Compound; Space group; Method; Result; expt.
NbW3; Fm-3m; r²SCAN; "lowest optical phonon at the zone centre (negative if imaginary) 172.1 cm⁻¹; mean linear thermal expansion coefficient at 300 K 4.482 10⁻⁶/K; mean Grüneisen parameter at 300 K 1.584; heat capacity at constant pressure at 300 K 95.40 J/(mol K); entropy at 298.15 K 125.00 J/(mol K)"; -
ZrSiC2; P63mc; PET-OMAD-S (machine-learned potential); "lowest optical phonon at the zone centre (negative if imaginary) 55.52 cm⁻¹; mean linear thermal expansion coefficient at 300 K 3.241 10⁻⁶/K; thermal expansion coefficient across the c axis at 300 K 6.953 10⁻⁶/K; thermal expansion coefficient along the c axis at 300 K -4.183 10⁻⁶/K; mean Grüneisen parameter at 300 K 0.704; heat capacity at constant pressure at 300 K 69.80 J/(mol K)"; -
half-Heusler LuNiBi; -; GGA-PBEsol; "lowest optical phonon at the zone centre (negative if imaginary) 133.1 cm⁻¹; mean linear thermal expansion coefficient at 300 K 11.25 10⁻⁶/K; mean Grüneisen parameter at 300 K 1.672; heat capacity at constant pressure at 300 K 73.50 J/(mol K); entropy at 298.15 K 117.84 J/(mol K)"; -
Ti3Cu; P4/mmm; r²SCAN; "lowest optical phonon at the zone centre (negative if imaginary) 142.3 cm⁻¹; mean linear thermal expansion coefficient at 300 K 9.388 10⁻⁶/K; mean Grüneisen parameter at 300 K 1.401; heat capacity at constant pressure at 300 K 96.80 J/(mol K); entropy at 298.15 K 125.48 J/(mol K)"; -
ordered IrGa0.5Al0.5; P4/mmm; r²SCAN; "lowest optical phonon at the zone centre (negative if imaginary) 91.67 cm⁻¹; mean linear thermal expansion coefficient at 300 K 8.936 10⁻⁶/K; mean Grüneisen parameter at 300 K 2.376; heat capacity at constant pressure at 300 K 47.40 J/(mol K); entropy at 298.15 K 63.26 J/(mol K)"; -
CuInSn; F-43m; r²SCAN; "lowest optical phonon at the zone centre (negative if imaginary) 119.2 cm⁻¹; mean linear thermal expansion coefficient at 300 K 17.88 10⁻⁶/K; mean Grüneisen parameter at 300 K 2.064; heat capacity at constant pressure at 300 K 75.96 J/(mol K); entropy at 298.15 K 127.74 J/(mol K)"; -
MoNiSi2; P4/nmm; GGA-PBEsol; "lowest optical phonon at the zone centre (negative if imaginary) 146.7 cm⁻¹; mean linear thermal expansion coefficient at 300 K 6.616 10⁻⁶/K; mean Grüneisen parameter at 300 K 1.502; heat capacity at constant pressure at 300 K 86.04 J/(mol K); entropy at 298.15 K 86.92 J/(mol K)"; -
In2SSe2; Imm2; GGA-PBEsol; "lowest optical phonon at the zone centre (negative if imaginary) 53.54 cm⁻¹; mean linear thermal expansion coefficient at 300 K 10.91 10⁻⁶/K; mean Grüneisen parameter at 300 K 0.528; heat capacity at constant pressure at 300 K 118.75 J/(mol K); entropy at 298.15 K 199.90 J/(mol K)"; -
SrMg2N2; P-3m1; PET-OMAD-S (machine-learned potential); "lowest optical phonon at the zone centre (negative if imaginary) 139.7 cm⁻¹; mean linear thermal expansion coefficient at 300 K 9.923 10⁻⁶/K; thermal expansion coefficient across the c axis at 300 K 9.858 10⁻⁶/K; thermal expansion coefficient along the c axis at 300 K 10.05 10⁻⁶/K; mean Grüneisen parameter at 300 K 1.233; heat capacity at constant pressure at 300 K 102.55 J/(mol K)"; -
CaRh2P2; I4/mmm; GGA-PBEsol; "lowest optical phonon at the zone centre (negative if imaginary) 98.31 cm⁻¹; mean linear thermal expansion coefficient at 300 K 11.29 10⁻⁶/K; mean Grüneisen parameter at 300 K 2.058; heat capacity at constant pressure at 300 K 116.80 J/(mol K); entropy at 298.15 K 136.35 J/(mol K)"; -
TiPtPd2; P4/mmm; GGA-PBEsol; "lowest optical phonon at the zone centre (negative if imaginary) 123.7 cm⁻¹; mean linear thermal expansion coefficient at 300 K 9.373 10⁻⁶/K; mean Grüneisen parameter at 300 K 2.355; heat capacity at constant pressure at 300 K 97.52 J/(mol K); entropy at 298.15 K 135.92 J/(mol K)"; -
TaW2N3; R32; PET-OMAD-S (machine-learned potential); "lowest optical phonon at the zone centre (negative if imaginary) 158.6 cm⁻¹; mean linear thermal expansion coefficient at 300 K 6.169 10⁻⁶/K; thermal expansion coefficient across the c axis at 300 K 8.783 10⁻⁶/K; thermal expansion coefficient along the c axis at 300 K 0.942 10⁻⁶/K; mean Grüneisen parameter at 300 K 1.999; heat capacity at constant pressure at 300 K 121.38 J/(mol K)"; -
BaAgP; P-6m2; GGA-PBEsol; "lowest optical phonon at the zone centre (negative if imaginary) 97.72 cm⁻¹; mean linear thermal expansion coefficient at 300 K 14.62 10⁻⁶/K; thermal expansion coefficient across the c axis at 300 K 12.04 10⁻⁶/K; thermal expansion coefficient along the c axis at 300 K 19.78 10⁻⁶/K; mean Grüneisen parameter at 300 K 1.610; heat capacity at constant pressure at 300 K 73.17 J/(mol K)"; -
Sc2AsSe; Pmmn; r²SCAN; "lowest optical phonon at the zone centre (negative if imaginary) 95.39 cm⁻¹; mean linear thermal expansion coefficient at 300 K 11.29 10⁻⁶/K; mean Grüneisen parameter at 300 K 1.553; heat capacity at constant pressure at 300 K 96.12 J/(mol K); entropy at 298.15 K 125.28 J/(mol K)"; -
Mo2IrNi; P4/mmm; PET-OMAD-S (machine-learned potential); "lowest optical phonon at the zone centre (negative if imaginary) 139.4 cm⁻¹; mean linear thermal expansion coefficient at 300 K 6.591 10⁻⁶/K; mean Grüneisen parameter at 300 K 1.878; heat capacity at constant pressure at 300 K 95.16 J/(mol K); entropy at 298.15 K 126.04 J/(mol K)"; -
θ-Al2Cu; -; PET-OMAD-S (machine-learned potential); "lowest optical phonon at the zone centre (negative if imaginary) 133.1 cm⁻¹; mean linear thermal expansion coefficient at 300 K 18.18 10⁻⁶/K; thermal expansion coefficient across the c axis at 300 K 17.23 10⁻⁶/K; thermal expansion coefficient along the c axis at 300 K 20.09 10⁻⁶/K; mean Grüneisen parameter at 300 K 2.090; heat capacity at constant pressure at 300 K 71.43 J/(mol K)"; linear thermal expansion coefficient = 16.1 10⁻⁶/K, heat capacity = 73.56 J/(mol K) (290 to 373 K, mean over 17-100 C)